Task: estimate the r2SCAN meta-GGA result for Al₂SnV₆ (C2/m).
Answer: conventional cell volume 268.2 Å³ and number of atoms in the cell 18

Q: What does PBE+U give for CsMnO₄Rb₃ (P1̄)?
A: The unit cell volume (Z = 2) is 405.9 Å³.

Task: estimate the DFT-LDA result for Li2Nb2Se3O (P3m1).
Answer: volume of the conventional unit cell 120.6 Å³ and number of atoms in the cell 8

Q: What does HSE06 hybrid DFT give for Ti9Cd3CN2 (P-3m1)?
A: The unit cell volume is 217.2 Å³, the number of formula units Z is 1 and the volume per atom is 14.48 Å³.